Calculated properties

TiTl₄O₄ (I4₁/a) / r2SCAN / volume of the conventional unit cell: 901.1 Å³ / number of formula units Z: 4
Bi6Te7S (Cm) / r2SCAN+D3(BJ) / unit cell volume: 939.4 Å³ / number of formula units Z: 2 / volume per atom: 33.55 Å³
ZrAuPO₅ (C2/c) / SevenNet-l3i5 (machine-learned potential) / cell volume (32 atoms): 459.2 Å³
Ag₃Pt₂ (R3̄m) / PBEsol / unit cell volume (hexagonal axes, 15 atoms): 236.4 Å³